First-principles data

| crystal | space group | theory | remark | magnetic moment [μB/atom] |
|---|---|---|---|---|
| Ba3K2Se6 | Pmm2 | r2SCAN+rVV10 | - | 0.0 |
| GeMgRu2 | Fm-3m | DFT-r2SCAN | - | 0.0 |
| Pt5Si2 | I4/m | DFT-r2SCAN | - | 0.0 |
| AcBiNi2O6 | R3 | r2SCAN+U | - | 0.0 |
| YbCu3Mn4O12 | Im-3 | DFT-r2SCAN | the magnetic order is undecided | 0.5 |
| B4O7Pb | Pmn21 | DFT-r2SCAN | - | 0.0 |
| BCoLiO3 | P-1 | r2SCAN+U | - | 0.0 |
| Mg2Pd | Pnma | DFT (LDA) | - | 0.0 |